Simulation summary

DFT (r2SCAN) run on GaInSc2N4 (P4mm) finished: cell volume = 90.91 Å³, number of formula units Z = 1
DFT (r2SCAN) run on Y4In3GaO12 (P-1) finished: volume of the conventional unit cell (20 atoms) = 250.1 Å³